Computed values

At the r2SCAN+rVV10 with HSE06 band edges level, P4/nmm LaOBr(001) on Cmcm Sr3Sn2O7(100) shows a VBM of LaOBr relative to Sr₃Sn₂O₇ of -2.11 eV and a CBM of LaOBr relative to Sr₃Sn₂O₇ of -1.22 eV. At the r2SCAN meta-GGA level, Ba2LaCu2NbO8 (space group I4/mcm) shows a magnetic moment of 0.00 μ_B/atom. At the r2SCAN meta-GGA level, Ba₂CuAu₃As₄ (space group P4̄m2, no. 115) shows an interband contribution to ε2 at 0.5 eV of 43, an interband contribution to ε2 at 0.75 eV of 26, an interband contribution to ε2 at 1 eV of 22, an interband contribution to ε2 at 1.25 eV of 12, an interband contribution to ε2 at 1.5 eV of 8.2 and an interband contribution to ε2 at 2 eV of 12. At the r2SCAN meta-GGA level, Ba₂Pd₃AuGa₄ (space group P4̄m2, no. 115) shows a B0 of 74 GPa. At the r2SCAN meta-GGA level, Sr₈Pd₅Au (space group I4̄, no. 82) shows a DOS at EF with SOC of 0.41 per eV per atom. At the MS-PBEl level, ZrTa₃Si₂C₆ (space group P3m1, no. 156) shows an average volume per atom of 13.3 Å^3/atom. At the r2SCAN meta-GGA level, Y₄SbAsS₂ (space group P2/m, no. 10) shows an elastic stiffness constant C44 of 67.4 GPa, an elastic stiffness constant C55 of 67.5 GPa, an elastic stiffness constant C66 of 55.3 GPa, an elastic stiffness constant C15 of -22.0 GPa, an elastic stiffness constant C25 of 20.9 GPa and an elastic stiffness constant C35 of 2.8 GPa. According to HSE06 hybrid DFT, carbon on the nitrogen site (CN) in K₃P₆N₁₁ (space group P4₁32, no. 213) (site 8c at 0.2 0.2 0.2) has a charge-state transition level (0/1+) referenced to the VBM of 0.29 eV, a charge-state transition level (0/1+) under the CBM of 5.10 eV, a charge-state transition level (1-/0) referenced to the VBM of 1.86 eV and a charge-state transition level (1-/0) under the CBM of 3.54 eV. At the LAK level, L12 Mn3Ge (space group Pm-3m) (-2.4% uniaxial strain along [001]) (remark: doubtful) shows an average volume per atom of 15.9 Å^3/atom. At the r2SCAN meta-GGA level, YMg₄Pd₁₅ (space group P4/mmm, no. 123) shows an average imaginary part of the interband relative permittivity (800–2500 nm) of 31. According to r2SCAN+U, CuNi9O10 (space group P-1) (remark: not an altermagnet) has a current spin polarization along the optimal direction of 0.00 %, a maximal altermagnetic spin-splitting energy of 0.00 eV and an average altermagnetic (AM) splitting of opposite-spin bands of 0.000 eV. At the PBE0 level, the germanium-carbon pair (GeZr–CO) in m-ZrO₂ (remark: some electrons of C_O–Ge_Zr(-4) may be the host's own) shows a binding energy Eb (positive means attraction) for C_O²⁻ + Ge_Zr²⁻ → (C_O-Ge_Zr)⁴⁻ of -0.83 eV. According to r2SCAN meta-GGA, LaAl2SnSi (space group Cmcm) (remark: doubtful: the cell and its end members may not have kept one structure) has an energy relative to the composition-weighted average of LaAl₂Si₂ and LaAl₂Sn₂ in their I4/mmm forms of 31.45 meV/atom. At the r2SCAN meta-GGA level, La₂PdSn₃ (space group Cm, no. 8) shows an average QTAIM charge of La of 1.36 e, an average QTAIM charge of Pd of -1.01 e and an average QTAIM charge of Sn of -0.57 e. According to r2SCAN meta-GGA, CsGdW₂O₈ (space group P3̄m1, no. 164) has a n(W 5d) per atom summed over filled states of 3.2, an occupied W 5d band centre relative to the VBM of -3.11 eV, a n(O 2p) per atom summed over filled states of 4.8 and an occupied O 2p band centre relative to the VBM of -1.57 eV. According to DFT (PBEsol), Ta₃V₃SiGe₂ (space group P6̄2m, no. 189) has a magnetic moment of 0.22 μ_B/atom. According to r2SCAN meta-GGA, CaZn₂Si₂ (space group I4/mmm, no. 139) has a resistivity × MFP, worst axis of 33.1 ×10⁻¹⁶ Ω m². At the r2SCAN+rVV10 with HSE06 band edges level, Si on Ga's site in CuAu-I ordered InGaAs2 (space group P-4m2) (in the growth that favours it most) shows a charge-state +1 formation energy (EF at the VB maximum) of -0.20 eV and a charge-state 0 formation energy (EF at the VB maximum) of 0.50 eV. According to r2SCAN with HSE06 band edges, carbon on the phosphorus site (CP) in Na₃BP₂ (space group P2₁/c, no. 14) (site 4e at 0.45 0.06 0.73, in the growth that favours it most) (remark: further charges may be stable) has a charge-state 0 formation energy (EF at the VB maximum) of 2.14 eV and a charge-state -1 formation energy (EF at the VB maximum) of 3.28 eV. According to r2SCAN meta-GGA, Ba₂Pd₆AuGe (space group C2/m, no. 12) has a CIE 1976 lightness of 77, a CIE a* of 0.00, a CIELAB b* (+ yellow, − blue) of 0.00 and a C*ab of 0.00. At the r2SCAN meta-GGA level, K2NaPbF8 (space group P2/m) shows an average QTAIM charge of K of 0.90 e, an average QTAIM charge of Na of 0.92 e, an average QTAIM charge of Pb of 2.49 e and an average QTAIM charge of F of -0.65 e. At the r2SCAN+rVV10 level, RbScSiSe4 (space group P21/m) shows a formation energy of -1.30 eV atom⁻¹. At the r2SCAN+rVV10 level, Ba₂TiSeS₃ (space group Immm, no. 71) (remark: has imaginary modes; without LO-TO splitting) shows a highest Γ-point phonon frequency of 301 cm-1. According to r2SCAN meta-GGA, HfZrGa₂Sn₄ (space group Cmme, no. 67) (2 + 2 superlattice) has an average volume per atom of 21.5 Å^3/atom. At the HSE06 hybrid DFT level, TiTaGaC (space group P3̄m1, no. 164) shows an average volume per atom of 13.8 Å^3/atom. According to r2SCAN meta-GGA, the (211) surface plane of Mo₆ZnSi (space group Pm3̄, no. 200) has a surface formation energy of 2.92 J m⁻². At the r2SCAN+rVV10 with HSE06 band edges level, tetragonal Nb₅Te₄(110) on an orthorhombic GeSe(100) substrate (remark: this method failed a lab check: a barrier's change between two metals on one substrate) shows an n-SBH of 0.549 eV and a p-SBH of 0.783 eV. According to r2SCAN+rVV10 shifted to the HSE06 gap, HgNp₂Br₆ (space group P3̄1m, no. 162) has an ordinary-ray index of refraction at a wavelength of 589 nm of 1.95 and a refractive index along the c axis at 589 nm of 1.89. According to HSE06 hybrid DFT, K7Li5Sb4O16 (space group P2) has a calculated minimum direct band gap of 4.149 eV. According to r2SCAN meta-GGA, Co₈Ga (space group I4/mmm, no. 139) has a CIE 1976 lightness of 84, a CIE a* of -1, a CIELAB b* (+ yellow, − blue) of 6 and a C*ab of 6. At the SOGGA level, the (110) surface plane of Nb₅Te₄ (space group I4/m, no. 87) (14.5 Å film) shows a DOS near EF (about ±0.2 eV) of 0.579 states/eV per atom. At the r2SCAN meta-GGA level, Ca₄Mg₃Ga (space group P4/mmm, no. 123) shows a hyperbolic bandwidth of 0.00 eV and an average imaginary part of the interband relative permittivity (800–2500 nm) of 18.